Calculated properties

r²SCAN+rVV10 shifted to the HSE06 gap gives monoclinic C8H12Cl3N5Os in C2/c, monoclinic an absorption threshold for vertical transitions at α = 1 μm⁻¹ of 3.32 eV, a calculated absorption onset relative to the band gap of 0.03 eV, a 589 nm absorption coefficient due to k-conserving transitions of 0.00 per μm and an ideal solar cell efficiency for a 0.5 μm thick absorber with direct absorption only of 1.7 %.
DFT-HSE06 predicts that trigonal K3AgCd2F9 in P-3m1, trigonal has a calculated Eg^dir of 1.43 eV.
r²SCAN with HSE06 band edges predicts that the GaAs(110)/NiAs interface (remark: this method failed a lab check: a barrier's change between two contacts on one III–V crystal; this method failed a lab check: a barrier's change between two nitrides or other such compounds on Si or Ge) has an n-type Schottky barrier of 0.613 eV and a p-type Schottky barrier of 0.612 eV. In the lab, NiAs on GaAs shows a Schottky barrier for electrons of 0.73 eV (n-type).
r²SCAN+rVV10 gives tetragonal Ba4MnP4 in P4_2/nmc, tetragonal a C11 of 58.2 GPa, a C12 of 40.8 GPa, a C13 of 26.7 GPa, a C33 of 76.6 GPa, a C44 of 16.0 GPa and a C66 of 26.9 GPa.
DFT-r2SCAN gives trigonal AlP3O9 in P-3c1, trigonal a density of states effective mass for electrons of 0.53 m₀, an effective DOS Nc (T = 300 K) of 9.8e+18 per cm³, a spacing of the two lowest CBs of 1.14 eV, an effective hole mass of 5.1 m₀, a density of states effective mass of holes of 8.2 m₀ and an effective density of states for holes at room temperature of 5.9e+20 per cm³.
r²SCAN + spin-orbit coupling gives p-type carriers in triclinic CaS2O3·6H2O in P-1, triclinic (remark: The holes are so heavy that they may hop rather than move in bands, which the calculation assumes) a (S²σ/τ)_max at room temperature of 1.8 ×10¹⁰ W/(m K² s), a (S²σ/τ)_max at T = 600 K of 1.6 ×10¹⁰ W/(m K² s) and a (S²σ/τ)_max at T = 900 K of 1.4 ×10¹⁰ W/(m K² s).
DFT-r2SCAN gives orthorhombic GaAlB2P4 in Amm2, orthorhombic (-1% biaxial strain in the (001) plane) a cell volume per atom of 15.6 Å³/atom.
DFT-r2SCAN gives a neutral vacancy on the O sublattice in monoclinic Sr2ScSbO6 in P2_1/c, monoclinic (O-rich) a formation enthalpy of 4.61 eV.
r²SCAN+rVV10 gives monoclinic Rb2U2SnSe6 in C2/m, monoclinic a plasma frequency ωp of 0.46 eV, an RMS Fermi velocity of 1.26 ×10⁵ m/s, a resistivity–mean free path product (ρλ) of 317 ×10⁻¹⁶ Ω m², an ωp,min of 0.02 eV, a largest principal plasma frequency of 0.69 eV and a product of bulk resistivity and mean free path (ρ0λ) along the optimal axis of 147 ×10⁻¹⁶ Ω m².
DFT-r2SCAN predicts that orthorhombic MnGa2PoO8 in Cmmm, orthorhombic has a convex hull distance ΔE_hull of 119 meV/atom, a cohesive energy of 4.36 eV/atom, a mass per unit volume of 6.90 g/cm3 and a formation energy E_f calculated with spin–orbit coupling (SOC) of -1.479 eV/atom.
DFT-r2SCAN gives NbFe6Al6 in Immm a zz component of the Nb electric-field-gradient tensor in its principal axis system of -1.89 ×10²¹ V/m², an EFG asymmetry parameter η at the Nb site of 0.74, an abs(CQ) for Nb of 14.6 MHz and a maximum niobium nuclear quadrupole resonance (NQR) frequency of 2.33 MHz.
r²SCAN+rVV10 gives the random-alloy phase of PbxGe1−xTe (x = 0.486) in Fm-3m, cubic (remark: The cell didn't keep the structure that is given, since the atoms of one kind of site moved 0.15 Å together, so its values are those of a distorted form) a mixing energy of 19.3 meV/atom, a ΔH_mix/[x(1 − x)] of 0.155 eV per shared site, a mass per unit volume of 7.09 g/cm3 and an excess volume over the linear Vegard interpolation between end members of 4.0 %.
DFT-r2SCAN predicts that tetragonal TiPd4Au4 in I4/mmm, tetragonal has an unscreened intraband plasma energy of 4.51 eV, an unscreened plasma energy (minimum over polarisation directions) of 4.34 eV, a negative of the ratio of the real to the imaginary part of the permittivity at 633 nm of 0.46, a solar-weighted absorptance of an optically thick sample of 34 %, a visible light transmission (VLT) through a 10 nm film of 16 % and a spectral extent of optical hyperbolicity of 0.00 eV.
r²SCAN+D3(BJ) gives a (100) slab of tetragonal WZnAl2 in I-4m2, tetragonal (7.4 Å film) an electron work function of 4.28 eV.
DFT-HSE06 predicts that a Zn substitutional on Al in amorphous O0.6La0.2Al0.2 (remark: this method missed its lab check; a learned potential made the glass) has a site-to-site standard deviation of the vertical transition level (0 → -1) relative to the valence band maximum of 0.38 eV.
r²SCAN + spin-orbit coupling predicts that orthorhombic CuZrTiSe4 in Imma, orthorhombic has a spin magnetization of 0.07 T.
r²SCAN+rVV10 predicts that tetragonal Sr4SbAsO in I4mm, tetragonal (at 600 K) has a 3rd-order/2nd-order force ratio in percent for thermal displacements with classical statistics of 24, a percentage contribution of four-phonon processes to the scattering of heat-carrying phonons of 18 and a wave-like tunneling share of κL in percent of 16.
DFT-PBEsol gives a neutral vacancy on the In sublattice (site 2 of 3) in trigonal In3Ga3N4As2 in P3m1, trigonal (36-atom cell) an average DOS within approximately ±0.4 eV of the Fermi level of 0.133 states/eV per atom.
DFT-r2SCAN predicts that amorphous Zr0.69Si0.31O2 (remark: a learned potential made the glass) has a zero-frequency dielectric constant of 15.756.
DFT-r2SCAN gives a (100) slab of tetragonal FrLiMgTe2 in I-4m2, tetragonal (11.5 Å film) (remark: doubtful: the cells may differ in a second way, such as a distortion that only some of them made, so their differences needn't come from the stated change) a calculated Eg^dir of 2.015 eV.
r²SCAN+D3(BJ) predicts that KRbCdFCl3 in Imm2 has a hole conductivity effective mass (directional harmonic mean) of 1.122 m₀ and a frequency of the highest optical mode at Γ in the computed cell of 415.2 cm-1.
DFT-r2SCAN predicts that monoclinic La3Pd7As4 in C2/m, monoclinic has a plasma frequency ωp of 2.35 eV, an RMS Fermi velocity of 3.70 ×10⁵ m/s, a resistivity–mean free path product (ρλ) of 36.9 ×10⁻¹⁶ Ω m², an ωp,min of 1.52 eV, a largest principal plasma frequency of 3.02 eV and a product of bulk resistivity and mean free path (ρ0λ) along the optimal axis of 24.0 ×10⁻¹⁶ Ω m².
DFT-r2SCAN gives tetragonal TaNiRh2 in P4/mmm, tetragonal a C11 of 396 GPa, a C12 of 177 GPa, a C13 of 211 GPa, a C33 of 406 GPa, a C44 of 167 GPa and a C66 of 176 GPa.
DFT-r2SCAN predicts that tetragonal Hf2N in P4_2/mnm, tetragonal has a cell volume per atom of 15.4 Å³/atom.